According to r2SCAN, orthorhombic VCoRhPt (Pmmm) has a shear modulus of elasticity of 126 GPa, a modulus of elasticity of 315 GPa, a ν of 0.25, a density of 12.7 g/cc, a bulk modulus of 208 GPa and a universal anisotropic index of 0.72.
At the r²SCAN+U level, monoclinic Ba₄Mn₃CmO₁₂ (C2/m) shows an E_above_hull of 0.0 meV/atom, a density of 6.86 g/cc, a total moment μ_tot of 0.00 μB per formula unit and a formation energy with SOC of -2.709 eV per atom.
At the r²SCAN+rVV10 level, monoclinic C₁₄H₈F₁₂FeP₂ (C2/c) shows a n(H 1s) per atom summed over filled states of 0.7, an occupied H 1s band centre relative to the VBM of -6.82 eV, a n(F 2p) per atom summed over filled states of 5.1 and an occupied F 2p band centre relative to the VBM of -7.01 eV.
At the r²SCAN shifted to the HSE06 gap level, monoclinic Ba₄GaNbO₈ (P2₁/c) shows a n_a(589 nm) of 1.98, a refractive index along the b axis at 589 nm of 2.00 and a RI (λ = 589 nm, ⊥ ab plane) of 2.01.
According to r2SCAN, Lu3Ru2Pd (P4/mmm) has an unscreened Drude plasma energy of 4.68 eV, a smallest eigenvalue of the unscreened plasma frequency tensor of 4.47 eV, a lowest plasmon energy of 11.75 eV, a plasmonic figure of merit −ε′/ε″ at 633 nm of 0.33, a total solar absorptance of an opaque surface of 41 % and a visible light transmittance of a 10 nm film of 37 %.
At the r²SCAN and HSE06 level, monoclinic CuP₂O₆ (C2/c) shows a total (electronic + ionic) dielectric constant of 4.3.
According to r2SCAN, Ag2PdCr2S6 (C2/m) (at 600 K) has a lattice contribution to the thermal conductivity parallel to a of 2.8 W/(m·K), a LTC along the b-axis of 2.6 W/(m·K) and a lattice part of the thermal conductivity along c of 1.9 W/(m·K).
At the mBEEF level, V3Ta2NbC6 (P-3m1) shows a calculated energy band gap of 0.00 eV.
According to r²SCAN+rVV10, FeNi₃(100)/CsPbF₃(100) (remark: this method failed a lab check: work of separation) has a work of separation of 0.88 J/m².
At the r²SCAN+rVV10 level, orthorhombic Ca₃Se₂S (Immm) shows an rms atomic displacement of calcium per Cartesian direction at 298 K of 0.093 Å, an rms atomic displacement of selenium per Cartesian direction at 298 K of 0.087 Å and an rms atomic displacement of sulfur per Cartesian direction at 298 K of 0.090 Å.
According to HSE06, the carbon-iron pair (C_O–Fe_Ga) in beta-Ga₂O₃ (remark: shallow levels aren't counted) has a lower limit of the stable charge-state range of -2 e.
At the r2SCAN level, tetragonal Ni₅CuSb₂ (I4/mmm) shows an intensity reflection coefficient at 450 nm of 44 %, an intensity reflection coefficient at 550 nm of 53 %, an intensity reflection coefficient at 633 nm of 60 % and an intensity reflection coefficient at 650 nm of 61 %.
According to r2SCAN, orthorhombic Sc₃Fe₄P₄ (Immm) has a calculated energy band gap of 0.00 eV.
At the r2SCAN level, monoclinic ZnRuO₄ (P2/c) shows a ΔH_f of -1.13 eV per atom.
According to r2SCAN, interstitial O in cubic Y2O3 (Ia-3) has a metastable acceptor level (0/-) above E_v of 1.39 eV and a metastable double acceptor level (-/2-) above E_v of 1.04 eV.
At the r2SCAN level, orthorhombic Ba₃In₁₁ (Immm) shows a ρλ along the worst axis of 27.5 ×10⁻¹⁶ Ω m².
According to r2SCAN, ZrTi3As2 (I4mm) (remark: metallic, and in good metals electrons carry most of the heat) has a B/G ratio of 2.01, a longitudinal wave velocity of 6.15 km/s, a transverse sound velocity of 3.36 km/s, a mean acoustic wave velocity of 3.75 km/s, a Θ_D of 435 K and a κ_L,min of 1.1 W/(m·K).
According to r2SCAN, migration of the Sn_Mo–Va_Mo pair in bcc Mo (Im-3m) has an E_mig for 3D diffusion of 1.83 eV, a highest saddle-point energy for solute jumps of 0.60 eV, an activation energy for diffusion of 4.20 eV, a formation energy ΔE_f per vacancy of 3.07 eV and a binding energy between a solute atom and a vacancy (positive if favourable) of 0.70 eV.
According to r²SCAN+rVV10, triclinic CuTi₂SbO₆ (P1) has a magnetization M of 0.00 Bohr magnetons per atom.
At the r²SCAN with HSE06 band edges level, a carbon substitutional on oxygen (C_O) in α-PbO2-type SnO₂ (Pbcn) (remark: further charges may be stable) shows an unpaired-spin count for q = +4 of 0.00, an unpaired-spin count for q = +2 of 0.00, an unpaired-spin count for q = +1 of 1, an unpaired-spin count for q = 0 of 0.00 and an unpaired-spin count for q = -1 of 1.
At the r²SCAN + SOC level, electrons in LaZnSn (P63/mmc) (remark: The undoped crystal's own electrons and holes change the coefficient by 10 μV/K or more up to 10²¹ per cm³ at 300 K, up to 10²¹ at 600 K and up to 10²¹ at 900 K, and the second set's often at heavier doping and lower temperature too. Those values hang on the overlap, and on giving electrons and holes the same relaxation time. r2SCAN can close a real gap. HSE06 gives these bands no gap) shows a S (900 K, doping 1e+18 cm⁻³) of -43 uV/K, a S (900 K, doping 1e+19 cm⁻³) of -43 uV/K, a S (900 K, doping 1e+20 cm⁻³) of -45 uV/K and a S (900 K, doping 1e+21 cm⁻³) of -43 uV/K.
At the rigid-ion Morse (force field) level, calcium titanate-type MgAl₂O₄ (ε_biax = +3.6% in the (001) plane, all other strains zero) shows a strain energy of 35.07 meV/atom and an average in-plane stress (tensile positive) of 16.67 GPa.
According to r²SCAN+rVV10, monoclinic CaCuMnTe₃ (P2₁/m) (temperature: 300 K) has a 100 × F_cubic/F_harmonic at classical thermal displacements of 26, a percentage share of four-phonon interactions in the scattering of heat-conducting phonons of 13 and a wave-like tunneling share of κ_L in percent of 13.
According to r2SCAN, tetragonal CrCu₄ (I4/m) has a density of 8.326 g/cc, an average nearest-neighbor distance of 2.543 Å, a cell parameter a of 5.784 Å, a c-axis length of 3.651 Å and a Cu-site bond length averaged over the 12 nearest neighbours of 2.583 Å.